First-principles data

* Ni2 O8 Te3 [C2/c, no. 15]: r²SCAN+U volume per atom 14.2 Å³/atom